Computed values

Calculations on CsRbFe$_2$Se$_4$ in C2, no. 5 with r2SCAN+rVV10 shifted to the HSE06 gap yield a computed energy difference ΔE (absorption onset minus band gap) of 0.29 eV, a direct absorption onset at α = 10 μm⁻¹ of 2.73 eV, an optical absorption coefficient for vertical transitions at a wavelength of 589 nm of 0.00 per μm and a photovoltaic efficiency limit of a 0.5 μm film from direct optical transitions of 12.7 %.

With r2SCAN+rVV10 shifted to the HSE06 gap, we obtain for Sr3SnAt2 in Immm a computed energy difference ΔE (absorption onset minus band gap) of 0.16 eV, a direct absorption onset at α = 10 μm⁻¹ of 1.34 eV, an optical absorption coefficient for vertical transitions at a wavelength of 589 nm of 35 per μm and a photovoltaic efficiency limit of a 0.5 μm film from direct optical transitions of 6.2 %.

Calculations on BiCuOS in C222$_1$, no. 20 with r2SCAN shifted to the HSE06 gap yield a computed energy difference ΔE (absorption onset minus band gap) of 0.40 eV, a direct absorption onset at α = 10 μm⁻¹ of 3.05 eV, an optical absorption coefficient for vertical transitions at a wavelength of 589 nm of 0.85 per μm and a photovoltaic efficiency limit of a 0.5 μm film from direct optical transitions of 16.5 %.

Calculations on Mn$_3$OF$_8$ in P-1, no. 2 with r2SCAN+U shifted to the HSE06 gap yield a computed energy difference ΔE (absorption onset minus band gap) of 0.06 eV, a direct absorption onset at α = 10 μm⁻¹ of 2.94 eV, an optical absorption coefficient for vertical transitions at a wavelength of 589 nm of 4.0 per μm and a photovoltaic efficiency limit of a 0.5 μm film from direct optical transitions of 20.4 %.

With r2SCAN+rVV10 shifted to the HSE06 gap, we obtain for ZnTe in Pmmn, no. 59 a computed energy difference ΔE (absorption onset minus band gap) of 0.31 eV, a direct absorption onset at α = 10 μm⁻¹ of 3.00 eV, an optical absorption coefficient for vertical transitions at a wavelength of 589 nm of 0.00 per μm and a photovoltaic efficiency limit of a 0.5 μm film from direct optical transitions of 12.7 %.

With r2SCAN+rVV10 shifted to the HSE06 gap, we obtain for AuIrF$_6$ in P-1, no. 2 a computed energy difference ΔE (absorption onset minus band gap) of 0.03 eV, a direct absorption onset at α = 10 μm⁻¹ of 1.84 eV, an optical absorption coefficient for vertical transitions at a wavelength of 589 nm of 33 per μm and a photovoltaic efficiency limit of a 0.5 μm film from direct optical transitions of 26.3 %.

Calculations on LiTl$_2$Np$_3$O$_{12}$ in R-3m, no. 166 with r2SCAN shifted to the HSE06 gap with spin–orbit coupling yield a computed energy difference ΔE (absorption onset minus band gap) of 0.27 eV, a direct absorption onset at α = 10 μm⁻¹ of 3.12 eV, an optical absorption coefficient for vertical transitions at a wavelength of 589 nm of 0.00 per μm and a photovoltaic efficiency limit of a 0.5 μm film from direct optical transitions of 12.7 %.

Calculations on Tl$_3$PrNd$_2$Se$_6$ in C2/m, no. 12 with r2SCAN+rVV10 shifted to the HSE06 gap (remark: 4f levels left out) yield a computed energy difference ΔE (absorption onset minus band gap) of 0.95 eV, a direct absorption onset at α = 10 μm⁻¹ of 3.37 eV, an optical absorption coefficient for vertical transitions at a wavelength of 589 nm of 0.00 per μm and a photovoltaic efficiency limit of a 0.5 μm film from direct optical transitions of 6.0 %.

Calculations on K(O2)F2 in C2/m with r2SCAN+rVV10 shifted to the HSE06 gap yield a computed energy difference ΔE (absorption onset minus band gap) of 0.06 eV, a direct absorption onset at α = 10 μm⁻¹ of 2.44 eV, an optical absorption coefficient for vertical transitions at a wavelength of 589 nm of 0.00 per μm and a photovoltaic efficiency limit of a 0.5 μm film from direct optical transitions of 14.9 %.

Calculations on K$_2$AcPuS$_4$ in P2/m, no. 10 with r2SCAN+rVV10 shifted to the HSE06 gap yield a computed energy difference ΔE (absorption onset minus band gap) of 0.44 eV, a direct absorption onset at α = 10 μm⁻¹ of 3.86 eV, an optical absorption coefficient for vertical transitions at a wavelength of 589 nm of 0.00 per μm and a photovoltaic efficiency limit of a 0.5 μm film from direct optical transitions of 6.3 %.

With r2SCAN shifted to the HSE06 gap, we obtain for anti-Ruddlesden–Popper Ca$_4$As$_2$O in I4/mmm, no. 139 a computed energy difference ΔE (absorption onset minus band gap) of 0.26 eV, a direct absorption onset at α = 10 μm⁻¹ of 2.92 eV, an optical absorption coefficient for vertical transitions at a wavelength of 589 nm of 0.00 per μm and a photovoltaic efficiency limit of a 0.5 μm film from direct optical transitions of 15.5 %.

Calculations on Cs$_5$S$_3$ in I4/m, no. 87 with r2SCAN+rVV10 shifted to the HSE06 gap yield a computed energy difference ΔE (absorption onset minus band gap) of 0.57 eV, a direct absorption onset at α = 10 μm⁻¹ of 4.25 eV, an optical absorption coefficient for vertical transitions at a wavelength of 589 nm of 0.00 per μm and a photovoltaic efficiency limit of a 0.5 μm film from direct optical transitions of 4.7 %.

Calculations on LiInNpBr6 in P-31c with r2SCAN+rVV10 shifted to the HSE06 gap yield a computed energy difference ΔE (absorption onset minus band gap) of 0.14 eV, a direct absorption onset at α = 10 μm⁻¹ of 1.72 eV, an optical absorption coefficient for vertical transitions at a wavelength of 589 nm of 4.1 per μm and a photovoltaic efficiency limit of a 0.5 μm film from direct optical transitions of 23.7 %.

Calculations on CrSbTe3 in Pnma with r2SCAN+rVV10 shifted to the HSE06 gap yield a computed energy difference ΔE (absorption onset minus band gap) of 0.28 eV, a direct absorption onset at α = 10 μm⁻¹ of 1.46 eV, an optical absorption coefficient for vertical transitions at a wavelength of 589 nm of 48 per μm and a photovoltaic efficiency limit of a 0.5 μm film from direct optical transitions of 23.8 %.

With r2SCAN shifted to the HSE06 gap with spin–orbit coupling, we obtain for Ag$_3$Bi$_3$TiS$_8$ in R-3m, no. 166 a computed energy difference ΔE (absorption onset minus band gap) of 0.00 eV, a direct absorption onset at α = 10 μm⁻¹ of 1.35 eV, an optical absorption coefficient for vertical transitions at a wavelength of 589 nm of 29 per μm and a photovoltaic efficiency limit of a 0.5 μm film from direct optical transitions of 32.8 %.

With r2SCAN+rVV10 shifted to the HSE06 gap, we obtain for Hg$_2$PBr in Pmma, no. 51 a computed energy difference ΔE (absorption onset minus band gap) of 0.20 eV, a direct absorption onset at α = 10 μm⁻¹ of 2.57 eV, an optical absorption coefficient for vertical transitions at a wavelength of 589 nm of 0.61 per μm and a photovoltaic efficiency limit of a 0.5 μm film from direct optical transitions of 17.9 %.

Calculations on FeAs2O6 in C2/m with r2SCAN+U shifted to the HSE06 gap yield a computed energy difference ΔE (absorption onset minus band gap) of 1.66 eV, a direct absorption onset at α = 10 μm⁻¹ of 5.05 eV, an optical absorption coefficient for vertical transitions at a wavelength of 589 nm of 0.00 per μm and a photovoltaic efficiency limit of a 0.5 μm film from direct optical transitions of 0.7 %.

Calculations on Ce$_4$CmO$_{10}$ in I4/mmm, no. 139 with r2SCAN shifted to the HSE06 gap yield a computed energy difference ΔE (absorption onset minus band gap) of 0.72 eV, a direct absorption onset at α = 10 μm⁻¹ of 3.11 eV, an optical absorption coefficient for vertical transitions at a wavelength of 589 nm of 1.2 per μm and a photovoltaic efficiency limit of a 0.5 μm film from direct optical transitions of 13.1 %.

With r2SCAN shifted to the HSE06 gap, we obtain for Ca3MgSn2 in Ibam a computed energy difference ΔE (absorption onset minus band gap) of 0.34 eV, a direct absorption onset at α = 10 μm⁻¹ of 1.31 eV, an optical absorption coefficient for vertical transitions at a wavelength of 589 nm of 67 per μm and a photovoltaic efficiency limit of a 0.5 μm film from direct optical transitions of 12.0 %.

Calculations on SrCa$_2$Po$_3$ in Immm, no. 71 with r2SCAN shifted to the HSE06 gap with spin–orbit coupling yield a computed energy difference ΔE (absorption onset minus band gap) of 0.45 eV, a direct absorption onset at α = 10 μm⁻¹ of 2.33 eV, an optical absorption coefficient for vertical transitions at a wavelength of 589 nm of 3.1 per μm and a photovoltaic efficiency limit of a 0.5 μm film from direct optical transitions of 19.2 %.

Calculations on alpha-NaFeO2-type SrHfN$_2$ with r2SCAN shifted to the HSE06 gap yield a computed energy difference ΔE (absorption onset minus band gap) of 0.67 eV, a direct absorption onset at α = 10 μm⁻¹ of 2.06 eV, an optical absorption coefficient for vertical transitions at a wavelength of 589 nm of 12 per μm and a photovoltaic efficiency limit of a 0.5 μm film from direct optical transitions of 14.4 %.

With r2SCAN+rVV10 shifted to the HSE06 gap, we obtain for CsCm$_2$Br$_6$ in P-31m, no. 162 a computed energy difference ΔE (absorption onset minus band gap) of 0.00 eV, a direct absorption onset at α = 10 μm⁻¹ of 0.69 eV and an optical absorption coefficient for vertical transitions at a wavelength of 589 nm of 1.4 per μm.

With r2SCAN+rVV10 shifted to the HSE06 gap, we obtain for Cs$_3$As in P6$_3$cm, no. 185 a computed energy difference ΔE (absorption onset minus band gap) of 0.57 eV, a direct absorption onset at α = 10 μm⁻¹ of 1.59 eV, an optical absorption coefficient for vertical transitions at a wavelength of 589 nm of 19 per μm and a photovoltaic efficiency limit of a 0.5 μm film from direct optical transitions of 16.0 %.

With r2SCAN+rVV10 shifted to the HSE06 gap, we obtain for Cs$_2$KScAs$_2$ in Ibam, no. 72 a computed energy difference ΔE (absorption onset minus band gap) of 0.02 eV, a direct absorption onset at α = 10 μm⁻¹ of 2.63 eV, an optical absorption coefficient for vertical transitions at a wavelength of 589 nm of 3.0 per μm and a photovoltaic efficiency limit of a 0.5 μm film from direct optical transitions of 24.2 %.

Calculations on Ca5PaN5 in C2/m with r2SCAN shifted to the HSE06 gap yield a computed energy difference ΔE (absorption onset minus band gap) of 0.42 eV, a direct absorption onset at α = 10 μm⁻¹ of 1.90 eV, an optical absorption coefficient for vertical transitions at a wavelength of 589 nm of 11 per μm and a photovoltaic efficiency limit of a 0.5 μm film from direct optical transitions of 21.1 %.

With r2SCAN shifted to the HSE06 gap, we obtain for Cs$_2$LiHg$_3$F$_{12}$ in R-3, no. 148 a computed energy difference ΔE (absorption onset minus band gap) of 0.03 eV, a direct absorption onset at α = 10 μm⁻¹ of 2.37 eV, an optical absorption coefficient for vertical transitions at a wavelength of 589 nm of 0.00 per μm and a photovoltaic efficiency limit of a 0.5 μm film from direct optical transitions of 4.5 %.

Calculations on NaBa4Pu3O12 in C2/m with r2SCAN shifted to the HSE06 gap yield a computed energy difference ΔE (absorption onset minus band gap) of 0.28 eV, a direct absorption onset at α = 10 μm⁻¹ of 3.32 eV, an optical absorption coefficient for vertical transitions at a wavelength of 589 nm of 0.00 per μm and a photovoltaic efficiency limit of a 0.5 μm film from direct optical transitions of 5.0 %.

Calculations on KC$_3$O$_4$N$_3$ in C2/m, no. 12 with r2SCAN shifted to the HSE06 gap yield a computed energy difference ΔE (absorption onset minus band gap) of 0.30 eV, a direct absorption onset at α = 10 μm⁻¹ of 1.97 eV and a photovoltaic efficiency limit of a 0.5 μm film from direct optical transitions of 20.0 %.

Calculations on PbFCl-type NdSF with r2SCAN shifted to the HSE06 gap (remark: 4f levels left out) yield a computed energy difference ΔE (absorption onset minus band gap) of 0.47 eV, a direct absorption onset at α = 10 μm⁻¹ of 4.54 eV, an optical absorption coefficient for vertical transitions at a wavelength of 589 nm of 0.00 per μm and a photovoltaic efficiency limit of a 0.5 μm film from direct optical transitions of 9.7 %.

With r2SCAN shifted to the HSE06 gap, we obtain for MgAs$_2$ in I4$_1$22, no. 98 a computed energy difference ΔE (absorption onset minus band gap) of 0.29 eV, a direct absorption onset at α = 10 μm⁻¹ of 2.53 eV, an optical absorption coefficient for vertical transitions at a wavelength of 589 nm of 1.6 per μm and a photovoltaic efficiency limit of a 0.5 μm film from direct optical transitions of 24.0 %.

Calculations on CuScSnS$_3$ in Cmc2$_1$, no. 36 with r2SCAN shifted to the HSE06 gap yield a computed energy difference ΔE (absorption onset minus band gap) of 0.22 eV, a direct absorption onset at α = 10 μm⁻¹ of 2.81 eV, an optical absorption coefficient for vertical transitions at a wavelength of 589 nm of 0.00 per μm and a photovoltaic efficiency limit of a 0.5 μm film from direct optical transitions of 15.9 %.

Calculations on BaLaAgTe$_2$S in Cmcm, no. 63 with r2SCAN+rVV10 shifted to the HSE06 gap yield a computed energy difference ΔE (absorption onset minus band gap) of 0.60 eV, a direct absorption onset at α = 10 μm⁻¹ of 2.90 eV, an optical absorption coefficient for vertical transitions at a wavelength of 589 nm of 0.075 per μm and a photovoltaic efficiency limit of a 0.5 μm film from direct optical transitions of 12.3 %.